Simulation summary

Task: estimate the r2SCAN with HSE06 band edges result for N on O's site in Mg3ZnO4 (Pmmm) (site 2s at 0.5 0 0.24).
Answer: zero phonon line (electron capture at charge 0) 3.04 eV

Task: estimate the PBEsol result for UAs (R-3m).
Answer: plasma energy (carriers by spin, majority) 1.4 eV, states at Fermi level (carriers by spin, majority) 2.08 per eV per atom, electron phonon coupling lambda (carriers by spin, majority) 0.23, transport electron phonon coupling (carriers by spin, majority) 0.21, plasma energy (carriers by spin, minority) 3.0 eV and states at Fermi level (carriers by spin, minority) 0.45 per eV per atom

Task: estimate the r2SCAN+rVV10 result for Ag3(CO3)2 (P-1) (at 300 K).
Answer: median free path (heat carriers) 5.0 nm, median speed (heat carriers) 1.8 km/s and median lifetime (heat carriers) 3.3 ps

Q: What does r2SCAN give for SrCoAl2 (Cmcm)?
A: The volume is 20.9 Å³/atom.

Task: estimate the MACE-MPA-0 (machine-learned potential) result for Mg2HgZn3Te6 (P3m1) (on the lattice of Cd2HgZn3Te6).
Answer: lowest optical phonon at the zone centre (negative if imaginary) 20.55 cm⁻¹

Task: estimate the r2SCAN result for BaBi2F8 (001) (C2/m) (terminated by half a plane of BaF2 over F).
Answer: surface energy 0.43 J/m2

Task: estimate the r2SCAN, with independent particles result for Sr4Hf2Ta9Fe10Sb11S4 (I-4m2) (gap: HSE06, wavelength: 365, period: 100, width: 30, height: 150).
Answer: film's refractive index n at 365 nm 2.97 and film's extinction coefficient k at 365 nm 2.43

Task: estimate the HSE06 result for CdMn3Cl8 (R-3m).
Answer: calculated band gap 4.55 eV